Formula  Space group  System  Theory  Remark  Result
Y₄SiTe₂Se  P2/m  -  r2SCAN+rVV10  -  spectral reflectance R(λ) at 450 nm 28 %; spectral reflectance R(λ) at 550 nm 31 %; spectral reflectance R(λ) at 633 nm 32 %; spectral reflectance R(λ) at 650 nm 31 %
TaScBa₂Se₆  Fm3̄m  -  r2SCAN+rVV10  -  density of states at the Fermi level with spin-orbit coupling 0.019 per eV per atom
InSiPS  Pmn2₁  -  r2SCAN+rVV10  -  bulk modulus 45 GPa
GaAlP2  C2/m  (100) surface, 6.4 Å film  DFT-HSE06  -  valence band maximum below the vacuum level 6.09 eV
Ba3Rh(CN)3  P63/m  (10-10) surface, ending in N over Ba, from the bulk band edges  DFT-HSE06  -  valence band maximum below the vacuum level 2.00 eV
ThY₂Ce₃S₆  C2/m  -  DFT-r2SCAN  -  ΔH_f -2.27 eV/atom
Sn₃GeTe₄  Pm3̄m  -  DFT-HSE06  doubtful: it includes the strain energy of another functional's geometry  enthalpy of mixing ΔH_mix from the Fm3̄m end members SnTe and GeTe 28.86 meV atom⁻¹
Ru₅Nb₂GeB₂  P4/mbm  -  DFT-r2SCAN  -  imaginary part of the dielectric constant due to interband transitions at 0.5 eV 36; imaginary part of the dielectric constant due to interband transitions at 0.75 eV 7.4; imaginary part of the dielectric constant due to interband transitions at 1 eV 8.1; imaginary part of the dielectric constant due to interband transitions at 1.25 eV 17; imaginary part of the dielectric constant due to interband transitions at 1.5 eV 24; imaginary part of the dielectric constant due to interband transitions at 2 eV 28